Simulation summary

CsRbSe (Pnma)
functional: r²SCAN+rVV10
E_f: -1.31 eV/atom

BaSrMn4As4 (P4/mmm)
functional: r2SCAN meta-GGA
largest site-resolved magnetic moment: 3.91 μ_B
net magnetization: 0.00 T
energy of the lowest non-ferromagnetic order relative to the ferromagnetic state: -445 meV per magnetic atom

ordered Cs0.5Rb0.5Cl (P-3m1), (10-10) facet, 8.0 Å slab
functional: HSE06@PBE
calculated energy gap: 5.79 eV

rock-salt lanthanum monosulphide (Fm-3m), biaxial ε∥ = +1%, (001) plane
functional: r2SCAN meta-GGA
in-plane ρλ product: 11.68 10⁻¹⁶ Ω m²
c-axis resistivity–mean free path product: 11.04 10⁻¹⁶ Ω m²
energy relative to the unstrained structure: 3.479 meV atom⁻¹
mean in-plane normal stress in the tension-positive convention: 2.092 GPa

Fe2NiPtN (P4/mmm)
functional: r²SCAN with spin-orbit coupling in second variation
MAE per unit volume K from r2SCAN: 4.34 MJ/m³
E_MAE/magnetic atom (r2SCAN): 0.769 meV
orbital moment mL of the most magnetic atom calculated with r²SCAN: 0.043 μ_B

CsBa2Ta3O10 (P4/mmm)
functional: r2SCAN meta-GGA
electron density-of-states effective mass: 0.86 m_0
smallest principal value of the conduction-band effective mass tensor: 0.30 m_0
CB to CB+1 separation ΔE at the CBM k-point: 0.72 eV
valence-band DOS effective mass: 3.63 m_0
hole effective mass in the lightest direction: 1.32 m_0
VB1–VB2 splitting at the VBM: 0.00 eV

Ba2ThTe4 (Cmmm)
functional: r²SCAN+rVV10
mass per unit volume: 5.18 g/cm3
formation energy with respect to competing phases: 70 meV atom⁻¹
cohesive energy (E_coh): 4.75 eV/atom

Sr2ScAsO6 (R-3)
functional: DFT (PBEsol)
V/N: 11.8 Å³/atom

Zr3P2Te2 (R-3m)
functional: r²SCAN+rVV10
maximum plasma frequency over all directions: 3.93 eV
plasma frequency anisotropy (ωp,max − ωp,min): 3.44 eV

Sr2CuNiO4 (P4/mmm)
functional: r2SCAN meta-GGA
mass per unit volume: 5.80 g/cm3
formation energy with respect to competing phases: 76 meV atom⁻¹
cohesive energy (E_coh): 4.89 eV/atom

copper, (111)-cut slab, thickness ≈ 10 Å, Sb substituted for the outermost Cu
functional: DFT (PBEsol)
electronic density of states near the Fermi level (within about 0.2 eV): 0.349 states/eV per atom

LaCu3Ru4O12 (Im-3), double counting: fixed, kelvin: 600
functional: PBEsol+DMFT at 600 K with a fixed double counting
magnetic-ion share of the DMFT DOS at the gap edge where that share is smaller (0 if gapless or if a wide band sets the gap): 0.0 %

Sc4C3 (R-3m)
functional: DFT (PBEsol)
minimum optical phonon frequency ω_min at the Γ point (imaginary modes negative): 101.2 cm⁻¹

FeNiSi (Pnma)
functional: DFT (PBE)
net spin moment: 0.57 Bohr magnetons per atom

AgPb3 (Pm-3m)
functional: DFT (PBE)
remark: doubtful: it includes the strain energy of another functional's geometry
ΔE_mix vs. Fm-3m Pb and Fm-3m Ag: 86.17 meV atom⁻¹

AlSe6Br3 (P-1)
functional: r²SCAN+D4
V/N: 32.9 Å³/atom

aluminium nitride
functional: DFT (PBEsol)
modulus of rigidity (Hill average): 119.8 GPa
Hill-averaged Young's modulus: 300.1 GPa
C11: 381.3 GPa
C12: 137.7 GPa
C13: 107.4 GPa
experimental value: shear modulus 131 GPa, Young's modulus 350 GPa (typical value), C11 410 GPa, C12 149 GPa, C13 98.9 GPa (single crystal, ultrasonic pulse-echo)

elpasolite Cs2KScCl6 (Fm-3m)
functional: r2SCAN meta-GGA
calculated direct band gap: 4.54 eV

Au3ScBr6 (P312)
functional: r2SCAN meta-GGA
net spin moment: 0.00 Bohr magnetons per atom

LiMg (P-6m2)
functional: DFT (PBE)
minimum optical phonon frequency ω_min at the Γ point (imaginary modes negative): 147.8 cm⁻¹

LiBa(CO3)F (P-6)
functional: HSE06 hybrid DFT
calculated energy gap: 6.26 eV

Sr2FeTiO6 (Fm-3m)
functional: r²SCAN+U
mass per unit volume: 5.31 g/cm3
formation energy with respect to competing phases: 35 meV atom⁻¹
density of states at the Fermi level: 0.13 per eV per atom

NbWMoSi6 (I4mm)
functional: DFT-LDA
remark: doubtful: it includes the strain energy of another functional's geometry
E_f: -0.51 eV/atom

Ta3Ru4Ir2B6 (P1)
functional: r2SCAN meta-GGA
net spin moment: 0.00 Bohr magnetons per atom